Simulation summary

crystal, symmetry, theory, mean electron effective mass [m_e]
Ba2ScO3Cl, P4/nmm, DFT-r2SCAN, 0.66
C16H18O2, #43, r²SCAN+rVV10, 5.50
CrSn(SO4)2, #12, r²SCAN+U, 3.10
AgGa3P2Se2, #115, DFT (LDA), 0.07